Simulation summary

* ZrSe₅ (Cmcm): r2SCAN+D4 elongation of the equilibrium morphology 1.38, flatness of the equilibrium crystal shape 3.5, area fraction of the dominant facet family in the Wulff shape 58 %, area-weighted mean surface energy from the Wulff construction 0.24 J/m^2, energy of formation for a particle 5 nanometres in size -0.723 eV atom⁻¹, particle sphericity from the Wulff construction 0.68